AgHgPS₂O₂ (C2, #5) by r²SCAN => volume of the conventional unit cell (14 atoms) 274.3 Å³, volume per atom 19.59 Å³
LiMgH₃ (R3c, #161) by HSE => volume of the conventional unit cell (hexagonal axes) 277.9 Å³, number of atoms in the cell 30
KRbH2I4 (I422) by GGA-PBEsol => volume of the conventional unit cell 563.0 Å³, number of atoms in the cell 16, volume per atom 35.19 Å³
Cd₅ZnS₃Se₃ (P3m1, #156) by MACE-MPA-0 (machine-learned potential) => volume of the conventional unit cell (Z = 1) 325.6 Å³
HfNb₂Sn (P4₂/mmc, #131) by GGA-PBE => volume of the conventional unit cell 158.6 Å³, number of formula units Z 2
Pb₇S₄Se₃ (R3̄m, #166) by PET-OMat-S (machine-learned potential) => volume of the conventional unit cell (hexagonal axes) 1189 Å³, number of formula units Z 3
PbSnSb2 (P-6m2) by DFT-LDA => volume of the conventional unit cell 139.4 Å³, number of formula units Z 1, volume per atom 34.86 Å³
LiFe₃C (Pm3̄m, #221) by GGA-PBEsol => volume of the conventional unit cell (Z = 1) 52.03 Å³, volume per atom 10.41 Å³
ZrCuGe (P6̄2m, #189) by GGA-PBEsol => volume of the conventional unit cell (9 atoms) 142.6 Å³, volume per atom 15.85 Å³
Cs₂NaTlF₆ (Fm3̄m, #225) by optB86b-vdW => volume of the conventional unit cell (40 atoms) 734.8 Å³
CPNBr₂ (Pnma, #62) by r2SCAN+D4 => volume of the conventional unit cell 500.2 Å³, number of atoms in the cell 20, volume per atom 25.01 Å³
KLiMg₃O₄ (Cm, #8) by SevenNet-0+D3(BJ) (machine-learned potential) => volume of the conventional unit cell 221.2 Å³, number of atoms in the cell 18, volume per atom 12.29 Å³